When Rh (Fm-3m) is measured, the linear thermal expansion coefficient is 8.1 10⁻⁶/K (fcc, 294 K), the Grüneisen parameter is 2.3 (fcc, 293 K), the heat capacity is 25 J/(mol K) (at STP) and the standard entropy is 31.8 J/(mol K) (fcc, 298 K). At the PBEsol level, Rh (Fm-3m) shows an average linear CTE at room temperature of 7.692 10⁻⁶/K, a Grüneisen parameter at room temperature of 2.293, a heat capacity at room temperature under constant pressure of 24.68 J/(mol K) and a S at 298.15 K of 30.68 J/(mol K).
According to r²SCAN, harmonic, at constant volume, HfAl2Ge (I4/mmm, no. 139) has a C_v (r2SCAN, harmonic, T = 298 K) of 91.6 J/(mol K).
According to r2SCAN, Eu2As2O7 (P1) has a formation energy relative to the convex hull of 0.0 meV per atom, a cohesive energy of the solid of 5.06 eV/atom, a density of states at the Fermi energy of 0.98 per eV per atom, an unrenormalised electronic heat capacity coefficient of 25.3 mJ/(mol K²) and a crystal density of 6.08 g/cm^3.
According to r2SCAN, Zr6RuIr (I4/mmm, no. 139) has a formation energy relative to the convex hull of 73 meV per atom, a cohesive energy of the solid of 6.34 eV/atom, a density of states at the Fermi energy of 0.79 per eV per atom, an unrenormalised electronic heat capacity coefficient of 14.88 mJ/(mol K²), a crystal density of 8.64 g/cm^3 and a formation energy with SOC of -0.392 eV/atom.
At the r2SCAN level, Mg4NiBi (Immm) shows a formation energy relative to the convex hull of 53 meV per atom, a cohesive energy of the solid of 2.44 eV/atom, a density of states at the Fermi energy of 0.41 per eV per atom, an unrenormalised electronic heat capacity coefficient of 5.82 mJ/(mol K²), a crystal density of 4.67 g/cm^3 and a formation energy with SOC of -0.129 eV/atom.
According to r2SCAN, Mg5Ir (C2/m, no. 12) has a formation energy relative to the convex hull of 77 meV per atom, a cohesive energy of the solid of 2.80 eV/atom, a density of states at the Fermi energy of 0.30 per eV per atom, an unrenormalised electronic heat capacity coefficient of 4.20 mJ/(mol K²), a crystal density of 4.49 g/cm^3 and a formation energy with SOC of -0.172 eV/atom.
According to r²SCAN+rVV10, K3Pu3SbSe8 (R-3m, no. 166) has a formation energy relative to the convex hull of 18 meV per atom, a cohesive energy of the solid of 4.06 eV/atom, a density of states at the Fermi energy of 0.68 per eV per atom, an unrenormalised electronic heat capacity coefficient of 24.0 mJ/(mol K²), a crystal density of 5.70 g/cm^3 and a formation energy with SOC of -1.503 eV/atom.
At the r2SCAN level, Ta6InSb (Pm-3) shows a formation energy relative to the convex hull of 66 meV per atom, a cohesive energy of the solid of 6.64 eV/atom, a density of states at the Fermi energy of 1.24 per eV per atom, an unrenormalised electronic heat capacity coefficient of 23.36 mJ/(mol K²), a crystal density of 14.85 g/cm^3 and a formation energy with SOC of -0.058 eV/atom.
According to r²SCAN+U, FeNbF6 (P-1, no. 2) has a S_vib(50 K) of 20.8 J/(mol K), a S_vib(100 K) of 66.4 J/(mol K), a S_vib(200 K) of 150.4 J/(mol K), a S_vib(298 K) of 214.4 J/(mol K), a S_vib(600 K) of 341.6 J/(mol K) and a S_vib(1000 K) of 440.8 J/(mol K).
At the r2SCAN level, RhGa2 (Cmcm) shows a formation energy relative to the convex hull of 13 meV per atom, a cohesive energy of the solid of 4.27 eV/atom, a density of states at the Fermi energy of 0.31 per eV per atom, an unrenormalised electronic heat capacity coefficient of 2.19 mJ/(mol K²) and a crystal density of 8.86 g/cm^3.
According to r2SCAN, Ta4Nb5Pd (P4/mmm, no. 123) has a formation energy relative to the convex hull of 53 meV per atom, a cohesive energy of the solid of 6.85 eV/atom, a density of states at the Fermi energy of 1.07 per eV per atom, an unrenormalised electronic heat capacity coefficient of 25.3 mJ/(mol K²), a crystal density of 12.12 g/cm^3 and a formation energy with SOC of -0.047 eV/atom.
At the r2SCAN level, Zr3Ni8Zn (R3m, no. 160) shows a formation energy relative to the convex hull of 24 meV per atom, a cohesive energy of the solid of 5.06 eV/atom, a density of states at the Fermi energy of 0.63 per eV per atom, an unrenormalised electronic heat capacity coefficient of 17.8 mJ/(mol K²) and a crystal density of 8.47 g/cm^3.